When electrons in orthorhombic Ag2O3 (Fdd2) is calculated with r²SCAN + SOC (remark: The undoped crystal's own electrons and holes change the coefficient by 10 μV/K or more up to 10¹⁸ per cm³ at 600 K and up to 10¹⁹ at 900 K, and the second set's often at heavier doping and lower temperature too. Those values hang on the gap, and on giving electrons and holes the same relaxation time. r2SCAN usually makes a gap too narrow. HSE06 gives these bands a gap of 1.71 eV), the Seebeck coefficient at 900 K (doping 1e+18 per cm³) is -362 μV/K, the Seebeck coefficient at 900 K (doping 1e+19 per cm³) is -393 μV/K, the Seebeck coefficient at 900 K (doping 1e+20 per cm³) is -329 μV/K and the Seebeck coefficient at 900 K (doping 1e+21 per cm³) is -149 μV/K. We ran r²SCAN + SOC on electrons in Cd2P3I (C2/c) and found that its Seebeck coefficient at 900 K (doping 1e+18 per cm³) is -571 μV/K, its Seebeck coefficient at 900 K (doping 1e+19 per cm³) is -375 μV/K, its Seebeck coefficient at 900 K (doping 1e+20 per cm³) is -200 μV/K and its Seebeck coefficient at 900 K (doping 1e+21 per cm³) is -104 μV/K. We ran HSE06 + SOC on electrons in trigonal CaSnTeO6 (P-31c) and found that its Seebeck coefficient at 900 K (doping 1e+18 per cm³) is -529 μV/K, its Seebeck coefficient at 900 K (doping 1e+19 per cm³) is -333 μV/K and its Seebeck coefficient at 900 K (doping 1e+20 per cm³) is -154 μV/K. We ran HSE06 + SOC on electrons in monoclinic HgCdSe2 (Cm) and found that its Seebeck coefficient at 900 K (doping 1e+18 per cm³) is -257 μV/K and its Seebeck coefficient at 900 K (doping 1e+19 per cm³) is -133 μV/K. We ran HSE06 + SOC on electrons in rhombohedral GaZr2(PO4)3 (R-3c) (remark: The electrons are so heavy that they may hop rather than move in bands, which the calculation assumes) and found that its Seebeck coefficient at 900 K (doping 1e+18 per cm³) is -837 μV/K, its Seebeck coefficient at 900 K (doping 1e+19 per cm³) is -639 μV/K, its Seebeck coefficient at 900 K (doping 1e+20 per cm³) is -441 μV/K and its Seebeck coefficient at 900 K (doping 1e+21 per cm³) is -244 μV/K. When holes in orthorhombic KNaSe (Pnma) is calculated with HSE06 + SOC, the Seebeck coefficient at 900 K (doping 1e+18 per cm³) is 756 μV/K, the Seebeck coefficient at 900 K (doping 1e+19 per cm³) is 557 μV/K, the Seebeck coefficient at 900 K (doping 1e+20 per cm³) is 360 μV/K and the Seebeck coefficient at 900 K (doping 1e+21 per cm³) is 172 μV/K. We ran HSE06 + SOC on holes in orthorhombic BaAg2SnSe4 (I222) and found that its Seebeck coefficient at 900 K (doping 1e+18 per cm³) is 498 μV/K, its Seebeck coefficient at 900 K (doping 1e+19 per cm³) is 318 μV/K and its Seebeck coefficient at 900 K (doping 1e+20 per cm³) is 142 μV/K. We ran HSE06 + SOC on holes in In4S3 (Pnnm) and found that its Seebeck coefficient at 900 K (doping 1e+18 per cm³) is 584 μV/K, its Seebeck coefficient at 900 K (doping 1e+19 per cm³) is 399 μV/K, its Seebeck coefficient at 900 K (doping 1e+20 per cm³) is 215 μV/K and its Seebeck coefficient at 900 K (doping 1e+21 per cm³) is 66 μV/K. We ran r²SCAN + SOC on holes in tetragonal Cu2ZnSnS4 (P-42m) (remark: The undoped crystal's own electrons and holes change the coefficient by 10 μV/K or more up to 10¹⁸ per cm³ at 300 K, up to 10²⁰ at 600 K and up to 10²⁰ at 900 K, and the second set's often at heavier doping and lower temperature too. Those values, of which some even have their sign reversed, hang on the gap, and on giving electrons and holes the same relaxation time. r2SCAN usually makes a gap too narrow. HSE06 gives these bands a gap of 0.98 eV) and found that its Seebeck coefficient at 900 K (doping 1e+18 per cm³) is -64 μV/K, its Seebeck coefficient at 900 K (doping 1e+19 per cm³) is -30 μV/K, its Seebeck coefficient at 900 K (doping 1e+20 per cm³) is 223 μV/K and its Seebeck coefficient at 900 K (doping 1e+21 per cm³) is 173 μV/K. We ran r²SCAN + SOC on holes in Sr5OS4 (I4) and found that its Seebeck coefficient at 900 K (doping 1e+18 per cm³) is 754 μV/K, its Seebeck coefficient at 900 K (doping 1e+19 per cm³) is 556 μV/K, its Seebeck coefficient at 900 K (doping 1e+20 per cm³) is 360 μV/K and its Seebeck coefficient at 900 K (doping 1e+21 per cm³) is 181 μV/K. When holes in YAuTe2 (Amm2) is calculated with HSE06 + SOC, the Seebeck coefficient at 900 K (doping 1e+18 per cm³) is -3 μV/K, the Seebeck coefficient at 900 K (doping 1e+19 per cm³) is -3 μV/K, the Seebeck coefficient at 900 K (doping 1e+20 per cm³) is -3 μV/K and the Seebeck coefficient at 900 K (doping 1e+21 per cm³) is -5 μV/K. When electrons in rhombohedral Ba3La4O9 (R3) is calculated with r²SCAN + SOC, the Seebeck coefficient at 900 K (doping 1e+18 per cm³) is -586 μV/K, the Seebeck coefficient at 900 K (doping 1e+19 per cm³) is -388 μV/K, the Seebeck coefficient at 900 K (doping 1e+20 per cm³) is -198 μV/K and the Seebeck coefficient at 900 K (doping 1e+21 per cm³) is -30 μV/K. We ran HSE06 + SOC on holes in hexagonal Ga(IO3)3 (P63) (remark: The holes are so heavy that they may hop rather than move in bands, which the calculation assumes) and found that its Seebeck coefficient at 900 K (doping 1e+18 per cm³) is 861 μV/K, its Seebeck coefficient at 900 K (doping 1e+19 per cm³) is 663 μV/K, its Seebeck coefficient at 900 K (doping 1e+20 per cm³) is 464 μV/K and its Seebeck coefficient at 900 K (doping 1e+21 per cm³) is 268 μV/K. We ran HSE06 + SOC on holes in AgGeSbO5 (C2/c) (remark: The holes are so heavy that they may hop rather than move in bands, which the calculation assumes) and found that its Seebeck coefficient at 900 K (doping 1e+18 per cm³) is 863 μV/K, its Seebeck coefficient at 900 K (doping 1e+19 per cm³) is 665 μV/K, its Seebeck coefficient at 900 K (doping 1e+20 per cm³) is 466 μV/K and its Seebeck coefficient at 900 K (doping 1e+21 per cm³) is 269 μV/K. When holes in tetragonal Cu2GaAlS4 (I-4) is calculated with HSE06 + SOC, the Seebeck coefficient at 900 K (doping 1e+18 per cm³) is 762 μV/K, the Seebeck coefficient at 900 K (doping 1e+19 per cm³) is 564 μV/K, the Seebeck coefficient at 900 K (doping 1e+20 per cm³) is 369 μV/K and the Seebeck coefficient at 900 K (doping 1e+21 per cm³) is 190 μV/K. We ran HSE06 + SOC on holes in tetragonal BaAu2Te2 (I41/amd) and found that its Seebeck coefficient at 900 K (doping 1e+18 per cm³) is 646 μV/K, its Seebeck coefficient at 900 K (doping 1e+19 per cm³) is 448 μV/K, its Seebeck coefficient at 900 K (doping 1e+20 per cm³) is 256 μV/K and its Seebeck coefficient at 900 K (doping 1e+21 per cm³) is 89 μV/K. When holes in monoclinic CdSbS2Br (C2/m) is calculated with r²SCAN + SOC, the Seebeck coefficient at 900 K (doping 1e+18 per cm³) is 754 μV/K, the Seebeck coefficient at 900 K (doping 1e+19 per cm³) is 556 μV/K, the Seebeck coefficient at 900 K (doping 1e+20 per cm³) is 358 μV/K and the Seebeck coefficient at 900 K (doping 1e+21 per cm³) is 168 μV/K. When electrons in BaPt2S4 (P21/m) is calculated with HSE06 + SOC, the Seebeck coefficient at 900 K (doping 1e+18 per cm³) is -669 μV/K, the Seebeck coefficient at 900 K (doping 1e+19 per cm³) is -471 μV/K, the Seebeck coefficient at 900 K (doping 1e+20 per cm³) is -274 μV/K and the Seebeck coefficient at 900 K (doping 1e+21 per cm³) is -96 μV/K. When holes in trigonal La3PdGa5O14 (P321) is calculated with r²SCAN + SOC (remark: The holes are so heavy that they may hop rather than move in bands, which the calculation assumes), the Seebeck coefficient at 900 K (doping 1e+18 per cm³) is 834 μV/K, the Seebeck coefficient at 900 K (doping 1e+19 per cm³) is 636 μV/K, the Seebeck coefficient at 900 K (doping 1e+20 per cm³) is 437 μV/K and the Seebeck coefficient at 900 K (doping 1e+21 per cm³) is 237 μV/K. We ran r²SCAN + SOC on electrons in tetragonal BaMg2Ge2 (I4/mmm) (remark: The undoped crystal's own electrons and holes change the coefficient by 10 μV/K or more up to 10²¹ per cm³ at 300 K, up to 10²¹ at 600 K and up to 10²¹ at 900 K, and the second set's often at heavier doping and lower temperature too. Those values hang on the overlap, and on giving electrons and holes the same relaxation time. r2SCAN can close a real gap. HSE06 gives these bands no gap) and found that its Seebeck coefficient at 900 K (doping 1e+18 per cm³) is -26 μV/K, its Seebeck coefficient at 900 K (doping 1e+19 per cm³) is -27 μV/K, its Seebeck coefficient at 900 K (doping 1e+20 per cm³) is -32 μV/K and its Seebeck coefficient at 900 K (doping 1e+21 per cm³) is -69 μV/K. When electrons in rhombohedral Tl2Sr(SeO4)2 (R-3m) is calculated with r²SCAN + SOC, the Seebeck coefficient at 900 K (doping 1e+18 per cm³) is -645 μV/K, the Seebeck coefficient at 900 K (doping 1e+19 per cm³) is -447 μV/K, the Seebeck coefficient at 900 K (doping 1e+20 per cm³) is -257 μV/K and the Seebeck coefficient at 900 K (doping 1e+21 per cm³) is -115 μV/K. We ran HSE06 + SOC on holes in orthorhombic RbMnO4 (Pnma) (remark: The holes are so heavy that they may hop rather than move in bands, which the calculation assumes) and found that its Seebeck coefficient at 900 K (doping 1e+18 per cm³) is 873 μV/K, its Seebeck coefficient at 900 K (doping 1e+19 per cm³) is 675 μV/K, its Seebeck coefficient at 900 K (doping 1e+20 per cm³) is 476 μV/K and its Seebeck coefficient at 900 K (doping 1e+21 per cm³) is 279 μV/K. We ran HSE06 + SOC on electrons in rhombohedral Sr4SnO6 (R-3c) and found that its Seebeck coefficient at 900 K (doping 1e+18 per cm³) is -505 μV/K, its Seebeck coefficient at 900 K (doping 1e+19 per cm³) is -309 μV/K and its Seebeck coefficient at 900 K (doping 1e+20 per cm³) is -133 μV/K. When electrons in TlIO4 (I41/a) is calculated with HSE06 + SOC, the Seebeck coefficient at 900 K (doping 1e+18 per cm³) is -711 μV/K, the Seebeck coefficient at 900 K (doping 1e+19 per cm³) is -513 μV/K, the Seebeck coefficient at 900 K (doping 1e+20 per cm³) is -316 μV/K and the Seebeck coefficient at 900 K (doping 1e+21 per cm³) is -131 μV/K. We ran HSE06 + SOC on electrons in CaSn4Se5 (Immm) and found that its Seebeck coefficient at 900 K (doping 1e+18 per cm³) is 31 μV/K, its Seebeck coefficient at 900 K (doping 1e+19 per cm³) is -130 μV/K, its Seebeck coefficient at 900 K (doping 1e+20 per cm³) is -196 μV/K and its Seebeck coefficient at 900 K (doping 1e+21 per cm³) is -84 μV/K. When electrons in orthorhombic Tl2P2S6 (Immm) is calculated with r²SCAN + SOC, the Seebeck coefficient at 900 K (doping 1e+18 per cm³) is -721 μV/K, the Seebeck coefficient at 900 K (doping 1e+19 per cm³) is -523 μV/K, the Seebeck coefficient at 900 K (doping 1e+20 per cm³) is -325 μV/K and the Seebeck coefficient at 900 K (doping 1e+21 per cm³) is -130 μV/K. When holes in orthorhombic Ba5SeS4 (Immm) is calculated with r²SCAN + SOC, the Seebeck coefficient at 900 K (doping 1e+18 per cm³) is 769 μV/K, the Seebeck coefficient at 900 K (doping 1e+19 per cm³) is 571 μV/K, the Seebeck coefficient at 900 K (doping 1e+20 per cm³) is 374 μV/K and the Seebeck coefficient at 900 K (doping 1e+21 per cm³) is 187 μV/K. When electrons in Ca2P2O7·2H2O (P-1) is calculated with HSE06 + SOC, the Seebeck coefficient at 900 K (doping 1e+18 per cm³) is -557 μV/K, the Seebeck coefficient at 900 K (doping 1e+19 per cm³) is -360 μV/K and the Seebeck coefficient at 900 K (doping 1e+20 per cm³) is -174 μV/K. We ran HSE06 + SOC on electrons in tetragonal Zr2NiRuSb2 (I-42d) and found that its Seebeck coefficient at 900 K (doping 1e+18 per cm³) is -353 μV/K, its Seebeck coefficient at 900 K (doping 1e+19 per cm³) is -443 μV/K, its Seebeck coefficient at 900 K (doping 1e+20 per cm³) is -257 μV/K and its Seebeck coefficient at 900 K (doping 1e+21 per cm³) is -96 μV/K. We ran r²SCAN + SOC on electrons in BaLaAuTe3 (Cmcm) (remark: The undoped crystal's own electrons and holes change the coefficient by 10 μV/K or more up to 10¹⁸ per cm³ at 900 K, and the second set's often at heavier doping and lower temperature too. Those values hang on the gap, and on giving electrons and holes the same relaxation time. r2SCAN usually makes a gap too narrow. HSE06 gives these bands a gap of 1.17 eV) and found that its Seebeck coefficient at 900 K (doping 1e+18 per cm³) is -583 μV/K, its Seebeck coefficient at 900 K (doping 1e+19 per cm³) is -436 μV/K, its Seebeck coefficient at 900 K (doping 1e+20 per cm³) is -243 μV/K and its Seebeck coefficient at 900 K (doping 1e+21 per cm³) is -78 μV/K. When electrons in MgHgCd2S4 (I-42m) is calculated with HSE06 + SOC, the Seebeck coefficient at 900 K (doping 1e+18 per cm³) is -432 μV/K, the Seebeck coefficient at 900 K (doping 1e+19 per cm³) is -241 μV/K and the Seebeck coefficient at 900 K (doping 1e+20 per cm³) is -89 μV/K. We ran r²SCAN + SOC on holes in orthorhombic BaLaAgSe3 (Cmcm) and found that its Seebeck coefficient at 900 K (doping 1e+18 per cm³) is 683 μV/K, its Seebeck coefficient at 900 K (doping 1e+19 per cm³) is 485 μV/K, its Seebeck coefficient at 900 K (doping 1e+20 per cm³) is 292 μV/K and its Seebeck coefficient at 900 K (doping 1e+21 per cm³) is 128 μV/K.